r2SCAN predicts that C11H11N3O2 (Cc) has a r2SCAN gap without the coupling of 3.19 eV. r2SCAN predicts that NaNb2PS10 (C2/c, #15) has a r2SCAN gap without the coupling of 1.84 eV. r2SCAN gives InSbTe3 (R3m, #160) a r2SCAN gap without the coupling of 0.13 eV. r2SCAN predicts that Lu(HSeO3)(SeO3)·2H2O (P2_12_12_1, #19) has a r2SCAN gap without the coupling of 5.04 eV.